Simulation summary

* Ni<sub>3</sub>Rh<sub>2</sub> (Immm): r2SCAN C<sub>44</sub> 138 GPa, C<sub>55</sub> 69.2 GPa, C<sub>66</sub> 151 GPa
* BaAu<sub>2</sub>O<sub>4</sub> (I4<sub>1</sub>/a), at 600 K: r2SCAN κ<sub>L</sub> along a 5.1 W/m-K, κ<sub>L</sub>,b 5.1 W/m-K, lattice part of the thermal conductivity along c 6.3 W/m-K
* Mg4Se3S (Pmn21), electrons: HSE06 + SOC max. power factor/τ (T = 600 K) 5.3 ×10¹⁰ W/(m K² s), max. power factor/τ (T = 900 K) 9.6 ×10¹⁰ W/(m K² s)
* Na<sub>2</sub>Ni<sub>3</sub>(PO<sub>4</sub>)<sub>2</sub>(OH)<sub>2</sub> (C2/m): r²SCAN+U square root of the per-axis mean-square displacement (MSD) of Na at 298 K 0.164 Å, square root of the per-axis mean-square displacement (MSD) of Ni at 298 K 0.075 Å, square root of the per-axis mean-square displacement (MSD) of H at 298 K 0.141 Å, square root of the per-axis mean-square displacement (MSD) of P at 298 K 0.069 Å, square root of the per-axis mean-square displacement (MSD) of O at 298 K 0.095 Å
* PtN2 (Pa-3): r2SCAN mean atomic volume 9.3 Å3/atom
* Zr<sub>2</sub>Fe<sub>2</sub>Al (Cmmm): r2SCAN Zr-4d N(E<sub>F</sub>) per eV per Zr atom 0.57, Fe-3d N(E<sub>F</sub>) per eV per Fe atom 0.55, Al-3p N(E<sub>F</sub>) per eV per Al atom 0.23
* Pt<sub>8</sub>Si (I4/mmm): r2SCAN interband imaginary permittivity ε″ at 0.5 eV 108, interband imaginary permittivity ε″ at 0.75 eV 67, interband imaginary permittivity ε″ at 1 eV 48, interband imaginary permittivity ε″ at 1.25 eV 35, interband imaginary permittivity ε″ at 1.5 eV 29, interband imaginary permittivity ε″ at 2 eV 23
* Y<sub>2</sub>AgO<sub>4</sub> (I4/mmm): r2SCAN (remark: metallic, and in good metals electrons carry most of the heat) B/G 3.58, longitudinal wave velocity 5.71 km/s, transverse elastic wave velocity v<sub>t</sub> 2.58 km/s, Debye velocity 2.91 km/s, Debye temp. 365 K, κ<sub>L</sub>,min 1.1 W/m-K
* NiTiTeO6 (P-31c, No. 163), calculated at 300 K: r²SCAN+U single-grain lattice thermal conductivity κ<sub>l</sub> (a axis, 100 nm grain) 5.3 W/m-K, intragranular κ<sub>lat</sub> along the b axis (grain size 100 nm) 5.3 W/m-K, phonon thermal conductivity in the c direction inside one 100 nm grain 4.4 W/m-K
* SrCaS2 (Pmmn): HSE06 calculated minimum direct band gap 3.42 eV
* TlGaSiO4 (P63): r²SCAN + SOC spin-orbit-induced spin splitting in the valence band 2 meV, spin-orbit-induced spin splitting in the conduction band 0.00 meV, coefficient α of the linear-in-k spin splitting in the conduction band 0.06 eV Å
* SrAu<sub>6</sub>Sn<sub>2</sub> (P4/mmm): r2SCAN shear modulus 16.0 GPa, modulus of elasticity 45.2 GPa, Poisson's coefficient ν 0.41, ρ 12.6 g/cc, bulk modulus 83.5 GPa, universal elastic anisotropy index 2.3
* VCr<sub>2</sub>B<sub>4</sub> (Immm): r2SCAN maximum local magnetic moment 1.23 μ_B, magnetic polarization J 0.00 T, magnitude of the spin polarisation of the Fermi-level density of states 0.00 %, energy by which FM order is favored over the best competing order -40.6 meV per magnetic atom
* Nb<sub>2</sub>Pt<sub>3</sub>S<sub>8</sub>Se<sub>2</sub> (P-3m1), As substitutional on Se, 1 in 6: r²SCAN+SOC electronic DOS in a window of about ±0.4 eV centered on the Fermi energy 0.334 states/eV per atom
* Sr2Pd4In3Sb (P-4m2): r2SCAN NN Pd–In separation 2.67 Å, NN Pd–Sb separation 2.71 Å, NN Sr–Pd separation 3.46 Å
* CaYBi (I4/mmm): r²SCAN+rVV10 NN Ca–Bi separation 3.24 Å, NN Y–Bi separation 3.30 Å
* BaLaMnNbO<sub>6</sub> (P1): r²SCAN+U (remark: without LO-TO splitting) highest-frequency Γ mode without LO–TO splitting 735 cm⁻¹
* MgIrP (Pnma): r2SCAN interband imaginary permittivity ε″ at 3 eV 11, interband imaginary permittivity ε″ at 5 eV 9.7
* Cr23C6-type Fe<sub>23</sub>B<sub>6</sub> (Fm-3m): r2SCAN calculated VBM–CBM gap 0.00 eV
* Mg2Pd3Zn3 (Pmmm): r2SCAN electric field gradient V<sub>zz</sub> at Mg 0.55 ×10²¹ V/m², asymmetry parameter η of the Mg EFG tensor 0.73, size of the Mg NMR quadrupolar coupling C<sub>Q</sub> 2.64 MHz, highest Mg NQR frequency 0.730 MHz
* V<sub>3</sub>Ta<sub>5</sub> (P4/mmm): r2SCAN electronic DOS in a window of about ±0.2 eV centered on the Fermi energy 1.555 states/eV per atom
* YPd<sub>6</sub>Sb (P4/mmm), -1.2% uniaxial strain along [001]: r2SCAN lattice parameter a 5.737 Å, unit cell dimension c 4.048 Å, ρ 10.59 g/cc, average distance from each atom to its closest neighbor 2.847 Å, distance from yttrium to the closest atom in its first coordination shell 2.868 Å, largest Y–ligand distance in the first coordination shell 2.883 Å
* Ru<sub>2</sub>O<sub>2</sub>(SO<sub>4</sub>) (P2<sub>1</sub>/c): r²SCAN+U magnetization M 0.00 μB per atom
* Fe<sub>3</sub>Al<sub>2</sub>Si<sub>3</sub> (P-1), vacant Si site, site 2i at 0.28 0.04 0.53, in the growth that favours it most: r²SCAN with HSE06 band edges (remark: further charges may be stable) E<sub>form</sub> (E<sub>F</sub> at midgap) 0.97 eV